[r²SCAN] ErCo2B2 [I4/mmm]: electron–phonon mass-enhancement parameter λ = 0.25, Σλ_ν/λ for the three lowest phonon branches (ν = 1–3) = 25 %, superconducting Tc without 4f moments = 0.00 K, Tc (anisotropic gap, no 4f moments) = 0.00 K, electronic specific heat coefficient γ including electron-phonon enhancement = 4.3 mJ/(K² mol of formula units), N(EF) for both spins = 0.30 per eV per atom
[r²SCAN] YbCdPb [P-62m]: electron–phonon mass-enhancement parameter λ = 0.24, Σλ_ν/λ for the three lowest phonon branches (ν = 1–3) = 35 %, Tc = 0.00 K, anisotropic Tc = 0.00 K, electronic specific heat coefficient γ including electron-phonon enhancement = 3.3 mJ/(K² mol of formula units), N(EF) for both spins = 0.37 per eV per atom
[r²SCAN] C15 LaMg2: electron–phonon mass-enhancement parameter λ = 0.55, Σλ_ν/λ for the three lowest phonon branches (ν = 1–3) = 49 %, Tc = 0.97 K, anisotropic Tc = 1.0 K, McMillan Tc = 1.1 K, critical temperature Tc estimated with the Allen–Dynes equation = 1.1 K; vs experiment: superconducting temperature 1.05 K (C15)
[r²SCAN] RhPdGe2 [Pmc2_1]: electron–phonon mass-enhancement parameter λ = 0.49, Σλ_ν/λ for the three lowest phonon branches (ν = 1–3) = 37 %, Tc = 0.83 K, anisotropic Tc = 1.1 K, McMillan Tc = 0.98 K, critical temperature Tc estimated with the Allen–Dynes equation = 1.0 K
[r²SCAN] Li2AgSn2 [I4_1/amd]: electron–phonon mass-enhancement parameter λ = 0.30, Σλ_ν/λ for the three lowest phonon branches (ν = 1–3) = 22 %, Tc = 0.00 K, anisotropic Tc = 0.00 K, electronic specific heat coefficient γ including electron-phonon enhancement = 3.5 mJ/(K² mol of formula units), N(EF) for both spins = 0.23 per eV per atom